With DFT-r2SCAN, we obtain for Ti2AlB2 (Cmmm) a volume of the conventional unit cell of 113.2 Å³ and a number of formula units Z of 2. Calculations on Pd8Bi3Te (Cm) with DFT-r2SCAN yield a unit cell volume (Z = 2) of 484.1 Å³. Calculations on CaRhO3 (Cmcm) with r2SCANh yield a volume of the conventional unit cell of 220.2 Å³ and a number of formula units Z of 4. With PET-OMAD-S (machine-learned potential), we obtain for GaAlBN3 (P3m1) a unit cell volume (12 atoms) of 111.2 Å³ and a volume per atom of 9.268 Å³. With DFT-r2SCAN, we obtain for LuPa2Sc2Pt5 (Cmcm) a conventional cell volume of 823.6 Å³ and a number of formula units Z of 4. With DFT-r2SCAN, we obtain for FePt4Ga3 (R3) a unit-cell volume (hexagonal axes, 24 atoms) of 355.2 Å³. Calculations on TmMnGe (P-62m) with DFT-r2SCAN yield a conventional cell volume (9 atoms) of 171.5 Å³. With PET-MAD-S 1.6 (machine-learned potential), we obtain for Nb2PtGa3 (P63/mmc) a cell volume of 187.1 Å³, a number of formula units Z of 2 and a volume per atom of 15.59 Å³. With DFT-HSE06, we obtain for Na2TlCl5 (I4mm) (remark: doubtful: two programs disagree under PBEsol) a volume of the conventional unit cell of 685.1 Å³ and a number of atoms in the cell of 16. With DFT-r2SCAN, we obtain for Sc10C3Sb4 (I4/mmm) a unit cell volume (Z = 2) of 661.0 Å³. With r2SCAN+rVV10, we obtain for ordered Na0.5Li1.5ZnI4 (P21/m) a unit cell volume (28 atoms) of 906.4 Å³. Calculations on Ti4CoCu8Al3 (P4/mmm) with DFT-PBEsol yield a volume of the unit cell (16 atoms) of 209.8 Å³ and a volume per atom of 13.11 Å³. Calculations on PtPdPb4 (P4/mmm) with DFT-PBEsol yield a volume of the conventional unit cell of 149.9 Å³, a number of formula units Z of 1 and a volume per atom of 24.99 Å³. With OFR2, we obtain for BaCdAu2Ag (F222) a cell volume of 481.7 Å³ and a number of formula units Z of 4. Calculations on Li2PuF8 (C2/m) with DFT-r2SCAN yield a cell volume V (Z = 2) of 271.5 Å³. With SOGGA11, we obtain for SrNb2Si2C (P4/mmm) a unit cell volume of 110.7 Å³ and a number of atoms in the cell of 6. Calculations on WNi (R-3m) with EAM (force field) yield a cell volume V (hexagonal axes) of 86.32 Å³, a number of formula units Z of 3 and a volume per atom of 14.39 Å³. Calculations on NiAuSn2 (P-3m1) with DFT (LDA) yield a cell volume of 75.06 Å³ and a number of formula units Z of 1. With SevenNet-l3i5 (machine-learned potential), we obtain for LiBi2NbSe6 (C2/m) a conventional cell volume of 1192 Å³, a number of atoms in the cell of 40 and a volume per atom of 29.80 Å³. With HSE06+D3, we obtain for Pd2HfIn (Fm-3m) a conventional cell volume of 268.6 Å³, a number of atoms in the cell of 16 and a volume per atom of 16.79 Å³. With DFT-PBEsol, we obtain for BaGa2SnO6 (P4/mmm) a unit cell volume (Z = 1) of 115.7 Å³ and a volume per atom of 11.57 Å³. Calculations on TiNb3C2N2 (I4/mmm) with DFT-PBEsol yield a cell volume V (Z = 2) of 167.9 Å³. With DFT-r2SCAN, we obtain for Ag2Au2In (C2/c) a volume of the unit cell (20 atoms) of 363.4 Å³. With SevenNet-0 (machine-learned potential), we obtain for Zr2CN (P4/nmm) a volume of the conventional unit cell of 101.7 Å³ and a number of atoms in the cell of 8.